First-principles data

TaRu₃ (Pm-3m) / DFT (r2SCAN) / transition temperature Tc calculated with μ* set to 0.10: 8.0 K / transition temperature Tc calculated with μ* set to 0.16: 4.6 K
ZnGa₂S₄ (P-42m), point defect Ga_{Zn} / r²SCAN with HSE06 band edges (remark: further charges may be stable) / N_unpaired (q = +1): 0.00 / N_unpaired (q = 0): 1
ZnHfRuO₆ (P-42₁m) / DFT (r2SCAN) / energy relative to competing phases: 93 meV per atom / density of states at the Fermi level: 0.18 per eV per atom
ordered In₀.₃₇₅Ga₀.₁₂₅Al₀.₅P (Pm), neutral point defect V_{P} (site 2 of 8), relative to the pure elements, supercell of 32 atoms / DFT (r2SCAN) / formation energy E_f: 4.09 eV